DFT results

| Compound | Method | Remark | Schottky barrier height for electrons [eV] | Schottky barrier height for holes [eV] |
|---|---|---|---|---|
| Hf5Si3/Si(001), with interfacial Be | r2SCAN with HSE06 band edges | this method failed its lab check | 0.36 | 0.76 |